HfSnSi2O8 (I-4m2) by r2SCAN0+SOC -> cell volume V (Z = 2) 251.8 Å³
TaO2 (Fmm2) by LDA+U -> unit cell volume (12 atoms) 146.4 Å³, volume per atom 12.20 Å³
TaRh2Ga (P4/mmm) by DFT-r2SCAN -> volume of the conventional unit cell 58.12 Å³, number of formula units Z 1
HfNTe (C2/c) by HSEsol -> cell volume 498.0 Å³, number of atoms in the cell 24, volume per atom 20.75 Å³
AuSn2 (Fm-3m) by DFT-PBEsol -> volume of the conventional unit cell 297.6 Å³, number of formula units Z 4
W2IrRh (I4/mmm) by DFT-PBEsol -> cell volume 116.6 Å³, number of atoms in the cell 8
Cu2WTe4 (P-42m) by r2SCAN+rVV10 -> unit cell volume (Z = 1) 198.2 Å³, volume per atom 28.32 Å³
NiAuZn3 (P21/m) by DFT-r2SCAN -> cell volume V 137.5 Å³, number of atoms in the cell 10
Ba2PdIrO6 (Fm-3m) by DFT-r2SCAN -> cell volume V 554.8 Å³, number of formula units Z 4
Mg4AuCu (I422) by r2SCAN+SOC -> volume of the conventional unit cell 225.2 Å³, number of atoms in the cell 12
WNi6Cu5 (Cmmm) by DFT-PBEsol -> unit-cell volume 267.9 Å³, number of atoms in the cell 24
SnZnO2 (Cmc21) by rev-vdW-DF2 -> cell volume 220.4 Å³, number of atoms in the cell 16
SnSiC2 (P-3m1) by rev-vdW-DF2 -> unit cell volume 109.7 Å³, number of formula units Z 2, volume per atom 13.72 Å³
Bi4S3 (R-3m) by r2SCAN+D3(BJ) -> volume of the conventional unit cell (hexagonal axes, 42 atoms) 1202 Å³
MgAuSb (F-43m) by DFT-r2SCAN -> cell volume (12 atoms) 272.0 Å³
In2NP (P-4m2) by DFT-r2SCAN -> unit cell volume 80.96 Å³, number of formula units Z 1